Calculated properties

Y3Co3In (space group Cmcm) by r²SCAN -> electrons per atom (filled shells, Y 4d) 2.1, band centre from the Fermi level (filled shells, Y 4d) -1.85 eV, electrons per atom (filled shells, Co 3d) 7.9, band centre from the Fermi level (filled shells, Co 3d) -1.90 eV, electrons per atom (filled shells, In 5s) 1.2, band centre from the Fermi level (filled shells, In 5s) -6.17 eV
Zn2GaAl6 (space group C2/m) by r²SCAN -> electrons per atom (filled shells, Al 3p) 2.2, band centre from the Fermi level (filled shells, Al 3p) -4.43 eV
LuGeO3Cl (space group C2/m) by r²SCAN -> electrons per atom (filled shells, Lu 5d) 1.2, band centre from the valence band top (filled shells, Lu 5d) -2.34 eV, electrons per atom (filled shells, Lu 4f) 14, band centre from the valence band top (filled shells, Lu 4f) -1.86 eV, electrons per atom (filled shells, Ge 4s) 0.6, band centre from the valence band top (filled shells, Ge 4s) -7.20 eV
Ba4CePd3O12 (space group C2/m) by r²SCAN -> electrons per atom (filled shells, Pd 4d) 7.9, band centre from the valence band top (filled shells, Pd 4d) -3.71 eV, electrons per atom (filled shells, O 2p) 5.0, band centre from the valence band top (filled shells, O 2p) -2.34 eV
C19H17NS (space group P-1) by r2SCAN+rVV10 -> electrons per atom (filled shells, S 3p) 3.8, band centre from the valence band top (filled shells, S 3p) -2.17 eV
Cu2IrO6 (space group Pnnm) by r²SCAN -> electrons per atom (filled shells, Cu 3d) 9.0, band centre from the Fermi level (filled shells, Cu 3d) -3.13 eV, electrons per atom (filled shells, Ir 5d) 6.1, band centre from the Fermi level (filled shells, Ir 5d) -4.94 eV, electrons per atom (filled shells, O 2p) 4.8, band centre from the Fermi level (filled shells, O 2p) -3.74 eV
LaY2In2 (space group P-1) by r²SCAN -> electrons per atom (filled shells, La 5d) 2.2, band centre from the Fermi level (filled shells, La 5d) -1.43 eV, electrons per atom (filled shells, La 4f) 0.1, band centre from the Fermi level (filled shells, La 4f) -0.96 eV, electrons per atom (filled shells, Y 4d) 2.0, band centre from the Fermi level (filled shells, Y 4d) -1.29 eV
TaRh2 (space group C2/m) by r²SCAN -> electrons per atom (filled shells, Ta 5d) 3.7, band centre from the Fermi level (filled shells, Ta 5d) -3.34 eV, electrons per atom (filled shells, Rh 4d) 8.2, band centre from the Fermi level (filled shells, Rh 4d) -3.13 eV
Cs2PbF4 (space group I4/mmm) by r²SCAN -> electrons per atom (filled shells, F 2p) 5.7, band centre from the valence band top (filled shells, F 2p) -3.32 eV
AgAuS2 (space group P21/c) by r²SCAN -> electrons per atom (filled shells, Ag 4d) 9.8, band centre from the valence band top (filled shells, Ag 4d) -3.50 eV, electrons per atom (filled shells, Au 5d) 9.1, band centre from the valence band top (filled shells, Au 5d) -4.93 eV, electrons per atom (filled shells, S 3p) 4.6, band centre from the valence band top (filled shells, S 3p) -3.55 eV
LiBa4Y2Cu5O14 (space group Fmm2) by r²SCAN -> electrons per atom (filled shells, O 2p) 5.1, band centre from the Fermi level (filled shells, O 2p) -2.49 eV
NiInGaF6 (space group P312) by r2SCAN+U -> electrons per atom (filled shells, Ni 3d) 8.1, band centre from the valence band top (filled shells, Ni 3d) -3.18 eV, electrons per atom (filled shells, In 5s) 1.9, band centre from the valence band top (filled shells, In 5s) -0.90 eV, electrons per atom (filled shells, In 5p) 0.3, band centre from the valence band top (filled shells, In 5p) -4.55 eV
Sc2InB2 (space group Cmmm) by r²SCAN -> electrons per atom (filled shells, Sc 3d) 1.9, band centre from the Fermi level (filled shells, Sc 3d) -2.14 eV, electrons per atom (filled shells, In 5s) 1.1, band centre from the Fermi level (filled shells, In 5s) -6.22 eV, electrons per atom (filled shells, In 5p) 2.3, band centre from the Fermi level (filled shells, In 5p) -2.77 eV
CsTlZnBr4 (space group P21/m) by r2SCAN+rVV10 -> electrons per atom (filled shells, Cs 5p) 6.0, band centre from the valence band top (filled shells, Cs 5p) -6.96 eV, electrons per atom (filled shells, Tl 6s) 2.0, band centre from the valence band top (filled shells, Tl 6s) -3.34 eV, electrons per atom (filled shells, Tl 6p) 0.8, electrons per atom (filled shells, Zn 3d) 10
C16H19IO3S (space group P-1) by r2SCAN+rVV10 -> electrons per atom (filled shells, C 2p) 2.8, band centre from the valence band top (filled shells, C 2p) -4.93 eV, electrons per atom (filled shells, H 1s) 0.7, band centre from the valence band top (filled shells, H 1s) -5.17 eV, electrons per atom (filled shells, O 2p) 4.5, band centre from the valence band top (filled shells, O 2p) -4.29 eV
ordered Pd3In0.5Ga0.5 (space group P4/mmm) by r²SCAN -> electrons per atom (filled shells, Ga 4s) 1.2, band centre from the Fermi level (filled shells, Ga 4s) -6.46 eV, electrons per atom (filled shells, Ga 4p) 1.9, band centre from the Fermi level (filled shells, Ga 4p) -3.84 eV
ScTi2AlN (space group P4/mmm) by r²SCAN -> electrons per atom (filled shells, Sc 3d) 1.9, band centre from the Fermi level (filled shells, Sc 3d) -2.41 eV, electrons per atom (filled shells, Ti 3d) 2.8, band centre from the Fermi level (filled shells, Ti 3d) -2.03 eV, electrons per atom (filled shells, Al 3p) 2.6, band centre from the Fermi level (filled shells, Al 3p) -2.39 eV
La9Al3O2 (space group P-3m1) by r²SCAN -> electrons per atom (filled shells, O 2p) 4.6, band centre from the Fermi level (filled shells, O 2p) -5.51 eV
TaSb3O8 (space group P1) by r²SCAN -> electrons per atom (filled shells, O 2p) 5.0, band centre from the valence band top (filled shells, O 2p) -3.07 eV
TlHCO2 (space group Pnna) by r²SCAN -> electrons per atom (filled shells, Tl 6s) 1.9, band centre from the valence band top (filled shells, Tl 6s) -2.83 eV, electrons per atom (filled shells, Tl 6p) 0.6, band centre from the valence band top (filled shells, Tl 6p) -3.07 eV, electrons per atom (filled shells, H 1s) 0.8, band centre from the valence band top (filled shells, H 1s) -6.03 eV
CeCuTeS (space group P21/c) by r²SCAN -> electrons per atom (filled shells, Ce 5d) 1.9, electrons per atom (filled shells, Ce 4f) 1.2, band centre from the valence band top (filled shells, Ce 4f) -0.43 eV, electrons per atom (filled shells, Cu 3d) 9.8, band centre from the valence band top (filled shells, Cu 3d) -2.69 eV, electrons per atom (filled shells, Te 5s) 1.7
C4H12Cu2F4N2O4 (space group C2/c) by r2SCAN+rVV10 -> electrons per atom (filled shells, N 2p) 3.2, band centre from the valence band top (filled shells, N 2p) -4.62 eV, electrons per atom (filled shells, H 1s) 0.4, band centre from the valence band top (filled shells, H 1s) -7.43 eV, electrons per atom (filled shells, Cu 3d) 9.2, band centre from the valence band top (filled shells, Cu 3d) -2.16 eV
K2LaBiTe4 (space group P2/m) by r2SCAN+rVV10 -> electrons per atom (filled shells, K 3p) 6.0, band centre from the valence band top (filled shells, K 3p) -13.43 eV, electrons per atom (filled shells, La 5d) 1.8, electrons per atom (filled shells, La 4f) 0.2, band centre from the valence band top (filled shells, La 4f) -0.58 eV, electrons per atom (filled shells, Bi 6s) 2.0
BaAgBi (space group P63/mmc) by r2SCAN+rVV10 -> electrons per atom (filled shells, Ba 5p) 6.0, band centre from the Fermi level (filled shells, Ba 5p) -14.25 eV, electrons per atom (filled shells, Ag 4d) 9.9, band centre from the Fermi level (filled shells, Ag 4d) -5.17 eV, electrons per atom (filled shells, Bi 6s) 1.8, band centre from the Fermi level (filled shells, Bi 6s) -10.99 eV
Gd2YN3 (space group P-3m1) by r²SCAN -> electrons per atom (filled shells, Gd 5d) 1.4, band centre from the Fermi level (filled shells, Gd 5d) -2.23 eV, electrons per atom (filled shells, Gd 4f) 7.0, band centre from the Fermi level (filled shells, Gd 4f) -3.69 eV, electrons per atom (filled shells, Y 4d) 1.4, band centre from the Fermi level (filled shells, Y 4d) -2.21 eV
ZrTi3As2P2 (space group P3m1) by r²SCAN -> electrons per atom (filled shells, As 4p) 3.8, band centre from the Fermi level (filled shells, As 4p) -3.31 eV, electrons per atom (filled shells, P 3p) 3.8, band centre from the Fermi level (filled shells, P 3p) -4.12 eV
Ti2Pt2Ag (space group P4/mbm) by r²SCAN -> electrons per atom (filled shells, Ti 3d) 2.9, band centre from the Fermi level (filled shells, Ti 3d) -2.35 eV, electrons per atom (filled shells, Pt 5d) 8.9, band centre from the Fermi level (filled shells, Pt 5d) -4.28 eV, electrons per atom (filled shells, Ag 4d) 9.8, band centre from the Fermi level (filled shells, Ag 4d) -4.75 eV
Zr2Ti2GaC3 (space group P63/mmc) by r²SCAN -> electrons per atom (filled shells, Zr 4d) 2.8, electrons per atom (filled shells, Ti 3d) 2.7, band centre from the Fermi level (filled shells, Ti 3d) -2.30 eV, electrons per atom (filled shells, Ga 4s) 1.3, band centre from the Fermi level (filled shells, Ga 4s) -5.73 eV, electrons per atom (filled shells, Ga 4p) 2.3
YMgAu2Ga2 (space group P-3m1) by r²SCAN -> electrons per atom (filled shells, Y 4d) 2.1, band centre from the Fermi level (filled shells, Y 4d) -2.58 eV, electrons per atom (filled shells, Au 5d) 9.6, band centre from the Fermi level (filled shells, Au 5d) -5.31 eV, electrons per atom (filled shells, Ga 4s) 1.4, band centre from the Fermi level (filled shells, Ga 4s) -6.79 eV
Ag5SnSe6 (space group C2/m) by r²SCAN -> electrons per atom (filled shells, Ag 4d) 9.7, band centre from the Fermi level (filled shells, Ag 4d) -4.02 eV, electrons per atom (filled shells, Sn 5s) 1.3, band centre from the Fermi level (filled shells, Sn 5s) -7.75 eV, electrons per atom (filled shells, Sn 5p) 2.0, electrons per atom (filled shells, Se 4p) 4.7
ScRh6Ir (space group P4/mmm) by r²SCAN -> electrons per atom (filled shells, Sc 3d) 1.8, band centre from the Fermi level (filled shells, Sc 3d) -2.65 eV, electrons per atom (filled shells, Rh 4d) 8.2, band centre from the Fermi level (filled shells, Rh 4d) -2.92 eV, electrons per atom (filled shells, Ir 5d) 7.8, band centre from the Fermi level (filled shells, Ir 5d) -3.67 eV
Zr2Co3Al (space group P63/mmc) by r²SCAN -> electrons per atom (filled shells, Zr 4d) 3.2, band centre from the Fermi level (filled shells, Zr 4d) -2.30 eV, electrons per atom (filled shells, Co 3d) 7.8, band centre from the Fermi level (filled shells, Co 3d) -2.09 eV, electrons per atom (filled shells, Al 3p) 2.5, band centre from the Fermi level (filled shells, Al 3p) -3.13 eV